GAM run on Hf5ZrGa3N3 in Cm finished: unit cell volume = 378.1 Å³, number of atoms in the cell = 24
rev-vdW-DF2 run on PtPdSe₃S in Cm, No. 8 finished: unit cell volume (12 atoms) = 261.2 Å³
hybrid DFT (HSE06) run on scandium orthotantalate in I4̄m2, No. 119 finished: unit cell volume = 157.6 Å³, number of atoms in the cell = 12, volume per atom = 13.13 Å³
DFT (r2SCAN) run on GdGaAl in Pnma, No. 62 finished: unit cell volume = 249.5 Å³, number of formula units Z = 4
DFT (r2SCAN) run on Zr₅VC₃ in C2/m, No. 12 finished: unit cell volume (Z = 4) = 583.6 Å³
DFT (r2SCAN) run on SmPt₂Si₂ in P4/nmm, No. 129 finished: unit cell volume = 174.9 Å³, number of atoms in the cell = 10
DFT-PBEsol run on In₂GaAl₂B₃P₈ in P222, No. 16 finished: unit cell volume = 283.6 Å³, number of formula units Z = 1
DFT (r2SCAN) run on Bi₄O₄Se₃ in Cm, No. 8 finished: unit cell volume = 438.2 Å³, number of atoms in the cell = 22
r2SCAN+U run on Mn₃Ta₆O₁₁ in P3̄m1, No. 164 finished: unit cell volume = 245.0 Å³, number of formula units Z = 1, volume per atom = 12.25 Å³
r2SCAN+rVV10 run on Rb2KNaI4 in P2/m finished: unit cell volume = 344.5 Å³, number of atoms in the cell = 8
PET-OMat-S (machine-learned potential) run on Ta₂CrRh₉ in P3̄m1, No. 164 finished: unit cell volume (Z = 1) = 172.4 Å³, volume per atom = 14.37 Å³
r2SCAN+rVV10 run on Cu₂NiReTe₄ in Fmm2, No. 42 finished: unit cell volume = 746.9 Å³, number of atoms in the cell = 32
DFT (r2SCAN) run on TiNbSi in P6̄2m, No. 189 finished: unit cell volume (Z = 3) = 142.6 Å³
DFT (r2SCAN) run on RuOF₃ in C2, No. 5 finished: unit cell volume = 246.8 Å³, number of formula units Z = 4
hybrid DFT (HSE06) run on CaZnSi2N4 in I-4 finished: unit cell volume (Z = 2) = 179.7 Å³, volume per atom = 11.23 Å³
HSEsol run on AlTi₂O₅ in Cmcm, No. 63 finished: unit cell volume (32 atoms) = 341.1 Å³, volume per atom = 10.66 Å³